DFT results

According to SOGGA11, ZrTi2N3 (P-3m1) has a mean density of states in a window of roughly ±0.4 eV centred on E_F of 0.388 states/eV per atom.
At the r²SCAN+rVV10 shifted to the HSE06 gap level, WMoTeSe3 (P3m1) shows a computed absorption onset relative to the band gap of 0.53 eV, a photon energy at which the direct absorption coefficient reaches 10 μm⁻¹ of 1.75 eV, a linear absorption coefficient (direct transitions, 589 nm) of 16 per μm and a theoretical maximum power conversion efficiency of a 0.5 μm thick solar cell from direct absorption of 17.6 %.
At the r²SCAN+rVV10 level, the (111) Os3Ge3As4 surface (Im-3m) shows a valence band maximum below the vacuum level of 4.79 eV.
According to r2SCAN, PbRe2O6 (R-3m) (ISPIN = 1) has an E_form of -1.63 eV atom⁻¹.
According to PBEsol+U+V (U and V by linear response), schafarzikite-type NiSb2O4 (element: Ni) has a maximum atomic moment m_max within PBEsol+U+V of 1.71 Bohr magnetons.
At the r²SCAN+rVV10 level, AgHg2RhF8 (P2/m) shows a hole effective mass along [010] of 1.8 m_e, a valence-band hole effective mass at an angle of 6° to c of 4.5 m_e and a hole effective mass at 6° from the a* axis of 24 m_e.
According to r²SCAN+rVV10 shifted to the HSE06 gap, AuAlTe2 (Ibam) has a refractive index along the a axis at 589 nm of 3.46, a b-axis refractive index at 589 nm of 3.11 and a refractive index n in the crystallographic c direction at λ = 589 nm of 3.28.
At the LAK level, La3Ag2Al (P-3m1) (remark: doubtful: it includes the strain energy of another functional's geometry) shows an E_form of -0.28 eV atom⁻¹.